DFT results

formula, symmetry, method, remark, result
hexagonal Zr6NiGa2, "P-62m, #189", DFT-HSE06, -, unit cell volume 179.5 Å³; number of atoms in the cell 9
rhombohedral RbKO, "R-3m, #166", DFT-HSE06, -, unit cell volume (hexagonal axes) 434.0 Å³; number of atoms in the cell 18
cubic titanium, "Im-3m, #229", WC, -, unit cell volume (2 atoms) 33.31 Å³; volume per atom 16.65 Å³
tetragonal Mo2Ga5, "P4/mbm, #127", DFT-PBEsol, -, unit cell volume (14 atoms) 221.7 Å³; volume per atom 15.83 Å³
cubic BaPbUCoO6, "F-43m, #216", DFT-PBEsol, -, unit cell volume 552.8 Å³; number of formula units Z 4
monoclinic Cs4NaLiB2P4, "Cm, #8", DFT-r2SCAN, -, unit cell volume 740.3 Å³; number of formula units Z 2; volume per atom 30.85 Å³
La2Pd5Au5, Pmmm, DFT-r2SCAN, -, unit cell volume (12 atoms) 235.6 Å³
tetragonal CaCo2As2, "P4/nmm, #129", DFT-r2SCAN, -, unit cell volume 161.2 Å³; number of formula units Z 2
orthorhombic GeSi2, "Imma, #74", DFT-PBEsol, -, unit cell volume 250.4 Å³; number of atoms in the cell 12; volume per atom 20.87 Å³
monoclinic ordered Sr0.5Ca0.5LaAgS3, "Pm, #6", DFT-PBEsol, -, unit cell volume 282.4 Å³; number of atoms in the cell 12
orthorhombic TaNb2N3, "Immm, #71", DFT (LDA), -, unit cell volume 124.3 Å³; number of atoms in the cell 12
tetragonal BaLa4, "I4/mmm, #139", DFT-PBEsol, -, unit cell volume 368.3 Å³; number of formula units Z 2
hexagonal SrCd2Al3, "P6/mmm, #191", BEEF-vdW, -, unit cell volume 139.8 Å³; number of formula units Z 1
monoclinic Ti7Mn2, "C2/m, #12", DFT-PBEsol, -, unit cell volume 267.6 Å³; number of atoms in the cell 18
TiPtS2Se2, P-3m1, rVV10, -, unit cell volume 125.6 Å³; number of atoms in the cell 6; volume per atom 20.93 Å³
alpha-tin, -, PET-MAD-S 1.6 (machine-learned potential), -, unit cell volume (8 atoms) 285.2 Å³
In5AlN6, Pm, DFT-PBEsol, -, unit cell volume 174.9 Å³; number of formula units Z 1
trigonal Co3CuInBi, "P3m1, #156", DFT-r2SCAN, doubtful, unit cell volume (6 atoms) 88.88 Å³
orthorhombic Ni3RuSi2, "Pmc21, #26", DFT-r2SCAN, -, unit cell volume 137.3 Å³; number of formula units Z 2; volume per atom 11.44 Å³
rhombohedral La2NbAg, "R-3m, #166", DFT-r2SCAN, -, "unit cell volume (hexagonal axes, Z = 6) 623.8 Å³"
monoclinic SnPbGe2P2As2, "Cm, #8", DFT-r2SCAN, -, unit cell volume (32 atoms) 703.8 Å³
Cu2InGaSe4, I-4, DFT-PBE, -, unit cell volume 384.2 Å³; number of formula units Z 2
tetragonal BaNb4O6, "P4/mmm, #123", r2SCAN+rVV10, -, unit cell volume 143.2 Å³; number of atoms in the cell 11; volume per atom 13.02 Å³
trigonal ZrPt2S3Se3, "P3m1, #156", rVV10, -, unit cell volume (Z = 1) 195.0 Å³